r²SCAN predicts that Ba6RhPd in P-31c, no. 163 has a total spin moment per formula unit of 0.49 μB.
r²SCAN gives La3GdN4 in P1, no. 1 a total spin moment of 7.00 μB/formula unit.
GGA-PBEsol gives Bi3Fe3S8 in R-3m, no. 166 (remark: another spin order may be lower) a magnetic moment per formula unit of 12.91 μB.
HSE06+D3 gives W2Se3S in P-6m2, no. 187 a magnetic moment per formula unit of 0.00 μB.